Calculated properties

Compound	Space group	Method	Result
NbAu2	Cmmm	BEEF-vdW	unit-cell volume (Z = 2) 107.2 Å³
ZnTaNbSb3	I212121, orthorhombic	PET-OMat-S (machine-learned potential)	unit-cell volume (24 atoms) 491.8 Å³
BaAuTeF	P4/nmm	GGA-PBE	unit-cell volume 200.9 Å³; number of atoms in the cell 8; volume per atom 25.12 Å³
Mg2AgGe	F-43m	r²SCAN	unit-cell volume 303.2 Å³; number of atoms in the cell 16; volume per atom 18.95 Å³
Ti2IrCu	P4/mmm	r²SCAN	unit-cell volume 58.36 Å³; number of formula units Z 1; volume per atom 14.59 Å³
In2PSb	P-3m1	GGA-PBEsol	unit-cell volume 285.6 Å³; number of formula units Z 3
IrNiSb	P4/nmm	AM05	unit-cell volume 91.05 Å³; number of atoms in the cell 6
MgIrGa	I4mm, tetragonal	GGA-PBEsol	unit-cell volume (Z = 2) 90.22 Å³; volume per atom 15.04 Å³
Cs2CdSn3Se8	P212121	rev-vdW-DF2	unit-cell volume (Z = 4) 1874 Å³; volume per atom 33.47 Å³
Sn3O5Te	P-1, triclinic	r2SCAN+rVV10	unit-cell volume (72 atoms) 1156 Å³
Mg3CuZn2Sn3	P3m1	r²SCAN	unit-cell volume (9 atoms) 187.7 Å³
O3-NaRhO2	R-3m	DFT-LDA	unit-cell volume (hexagonal axes) 123.7 Å³; number of atoms in the cell 12
TaB2 (tantalum diboride)	R-3m, rhombohedral	GGA-PBEsol	unit-cell volume (hexagonal axes) 417.6 Å³; number of formula units Z 15
hexagonal close-packed europium	-	r²SCAN	unit-cell volume 85.38 Å³; number of atoms in the cell 2
NaAuO2	C2/m	SevenNet-0+D3(BJ) (machine-learned potential)	unit-cell volume 106.2 Å³; number of atoms in the cell 8
CaMnN	P42/mmc, tetragonal	r²SCAN	unit-cell volume (Z = 2) 97.20 Å³
Hf4AsN4Te	P-6m2, hexagonal	r²SCAN	unit-cell volume (Z = 4) 628.8 Å³
Na3Nb2BiO9	P-3m1, trigonal	optB88-vdW	unit-cell volume (Z = 1) 200.1 Å³
RbCdAlF6	F-43m, cubic	r²SCAN	unit-cell volume (36 atoms) 534.6 Å³
C5H6FN3O3	P21/m, monoclinic	r2SCAN+rVV10	unit-cell volume 331.9 Å³; number of atoms in the cell 36
Ca2LaInN	P4/mmm, tetragonal	PET-MAD-S 1.6 (machine-learned potential)	unit-cell volume (5 atoms) 123.7 Å³
La3GaO	Pm-3m, cubic	r2SCAN+rVV10	unit-cell volume 124.0 Å³; number of atoms in the cell 5
Cu2I4BrCl	Pm, monoclinic	PET-OMAD-S+D3(BJ) (machine-learned potential)	unit-cell volume (8 atoms) 218.7 Å³
BaYAs	I4/mmm, tetragonal	GGA-PBEsol	unit-cell volume (Z = 4) 357.6 Å³; volume per atom 29.80 Å³